## YPu$_3$O$_8$ [R$\bar{3}$m]
r2SCAN+U results
maximum ρλ over the transport axes: 86.9 ×10⁻¹⁶ Ω m²
spin polarization of the current: 100 %

## Ru$_2$Rh$_9$Pt [P4/mmm]
DFT-r2SCAN results
maximum ρλ over the transport axes: 8.26 ×10⁻¹⁶ Ω m²

## Hf$_4$NbZn$_3$ [P4/mmm]
DFT-r2SCAN results
maximum ρλ over the transport axes: 35.9 ×10⁻¹⁶ Ω m²

## MnSe$_2$ [Cmce]
r2SCAN+rVV10 results
maximum ρλ over the transport axes: 54.1 ×10⁻¹⁶ Ω m²
spin polarization of the current: 90 %

## BaZnGa$_3$ [I4mm]
DFT-r2SCAN results
maximum ρλ over the transport axes: 22.3 ×10⁻¹⁶ Ω m²

## ThCr2Si2-type BaPd$_2$As$_2$
DFT-r2SCAN results
maximum ρλ over the transport axes: 17.0 ×10⁻¹⁶ Ω m²

## NbVFe$_2$ [P4/mmm]
DFT-r2SCAN results
maximum ρλ over the transport axes: 12.1 ×10⁻¹⁶ Ω m²
spin polarization of the current: 31 %

## FeNi$_9$Sn$_2$ [P4/mmm]
DFT-r2SCAN results
maximum ρλ over the transport axes: 32.4 ×10⁻¹⁶ Ω m²
spin polarization of the current: 66 %

## Co$_2$ZnGa$_2$ [P4/mbm]
DFT-r2SCAN results
maximum ρλ over the transport axes: 27.7 ×10⁻¹⁶ Ω m²
spin polarization of the current: 79 %

## V$_3$W$_3$Al$_2$ [Pmm2]
DFT-r2SCAN results
maximum ρλ over the transport axes: 16.9 ×10⁻¹⁶ Ω m²
spin polarization of the current: -28 %

## HfZrCSb [P6$_3$mc]
DFT-r2SCAN results
maximum ρλ over the transport axes: 18.1 ×10⁻¹⁶ Ω m²

## Ca5MgZn4 [P4/mmm]
DFT-r2SCAN results
maximum ρλ over the transport axes: 13.5 ×10⁻¹⁶ Ω m²

## Y3Si4 [Cmcm]
DFT-r2SCAN results
maximum ρλ over the transport axes: 34.8 ×10⁻¹⁶ Ω m²

## FeNi$_3$Pt$_{12}$ [P4/mmm]
DFT-r2SCAN results
maximum ρλ over the transport axes: 9.31 ×10⁻¹⁶ Ω m²
spin polarization of the current: 30 %

## CaCoIrP$_2$ [I$\bar{4}$m2]
DFT-r2SCAN results
maximum ρλ over the transport axes: 29.3 ×10⁻¹⁶ Ω m²

## GdYbRh$_2$B$_2$N$_2$ [P4mm]
DFT-r2SCAN results
maximum ρλ over the transport axes: 35.0 ×10⁻¹⁶ Ω m²

## Ca5Ag2In [I4/mcm]
DFT-r2SCAN results
maximum ρλ over the transport axes: 29.4 ×10⁻¹⁶ Ω m²

## Ba$_2$Cu$_5$Ga$_4$ [Fmmm]
DFT-r2SCAN results
maximum ρλ over the transport axes: 25.2 ×10⁻¹⁶ Ω m²

## La$_2$Rh$_5$Cu$_2$In [P4/mbm]
DFT-r2SCAN results
maximum ρλ over the transport axes: 24.8 ×10⁻¹⁶ Ω m²

## Ti2InC [R3m]
DFT-r2SCAN results
maximum ρλ over the transport axes: 113 ×10⁻¹⁶ Ω m²

## CaCm(PO$_4$)$_2$ [P$\bar{1}$]
DFT-r2SCAN results
maximum ρλ over the transport axes: 106 ×10⁻¹⁶ Ω m²
spin polarization of the current: 100 %

## Cr$_2$NiRu [I4/mmm]
DFT-r2SCAN results
maximum ρλ over the transport axes: 13.1 ×10⁻¹⁶ Ω m²

## La$_5$Sc$_4$Pt$_4$ [I4/m]
DFT-r2SCAN results
maximum ρλ over the transport axes: 24.7 ×10⁻¹⁶ Ω m²

## WNi [P21/m]
DFT-r2SCAN results
maximum ρλ over the transport axes: 13.5 ×10⁻¹⁶ Ω m²